First-principles data

Calculations on AgRhF4 [Cmmm] with SevenNet-l3i5+D3(BJ) (machine-learned potential) yield a cell volume (12 atoms) of 181.0 Å³. With r²SCAN+SOC, we obtain for TiPt3Au2 [Cmmm] a cell volume (Z = 2) of 189.5 Å³. Calculations on Gd2MnIrB4 [P21/m] with r²SCAN+rVV10 yield a cell volume (16 atoms) of 199.8 Å³. With PBEsol, we obtain for ZrCoGa5 [P4/mmm] a cell volume (Z = 1) of 109.3 Å³ and a volume per atom of 15.61 Å³. Calculations on Ti5CuAl3 [P63/mcm] with r2SCAN yield a cell volume (Z = 2) of 287.5 Å³ and a volume per atom of 15.97 Å³. Calculations on LiSnSe2 [Cm] with r²SCAN+rVV10 yield a cell volume (Z = 4) of 413.9 Å³ and a volume per atom of 25.87 Å³. With r2SCAN, we obtain for PtNi3Ge4 [Pm] a cell volume of 112.9 Å³, a number of formula units Z of 1 and a volume per atom of 14.11 Å³. With MACE-MPA-0 (machine-learned potential), we obtain for PbZnSSe [P63mc] a cell volume (Z = 2) of 234.9 Å³ and a volume per atom of 29.36 Å³. Calculations on W6Mo [R-3m] with r²SCAN+D4 yield a cell volume (hexagonal axes, 21 atoms) of 331.8 Å³. With PBEsol, we obtain for Nb10CoRh [C2/m] a cell volume of 396.1 Å³ and a number of atoms in the cell of 24. With PBE, we obtain for Tl4ZrS4 [Cc] a cell volume (36 atoms) of 1173 Å³. With PET-MAD-S 1.6 (machine-learned potential), we obtain for PbTe2 [I4/mcm] a cell volume (Z = 4) of 404.2 Å³. With r2SCAN, we obtain for Nb5Cr4Fe [P4/mmm] a cell volume (10 atoms) of 148.2 Å³. Calculations on LiAlSi2O6 [C2/c] with PBEsol yield a cell volume (40 atoms) of 392.0 Å³. Calculations on U3N5 [P2_1/c] with r2SCAN yield a cell volume (64 atoms) of 912.0 Å³. With PBEsol, we obtain for TaNbAu2 [P4/mmm] a cell volume of 67.87 Å³ and a number of atoms in the cell of 4.